First-principles data

According to DFT (PBE), InGaSbAs (space group R3m) has a unit-cell volume (hexagonal axes) of 719.5 Å³ and a number of formula units Z of 6.
According to r2SCAN meta-GGA, Zr₃Zn₄Si₂ (space group P6̄2m) has a conventional cell volume (9 atoms) of 148.0 Å³.
According to DFT (PBE), In3AlO6 (space group R3) has a conventional cell volume (hexagonal axes) of 359.1 Å³ and a number of formula units Z of 3.
At the DFT-LDA level, CaSn₂Te₃ (space group P3̄m1) shows a conventional cell volume (6 atoms) of 184.5 Å³.